DFT results

DFT (PBEsol) run on La2FeSn (R3m, #160) (remark: not the ground state) finished: unit cell volume (hexagonal axes, Z = 3) = 292.2 Å³
DFT (PBEsol) run on Ga3AlP2As2 (Cm, #8) finished: volume of the unit cell = 342.8 Å³, number of formula units Z = 2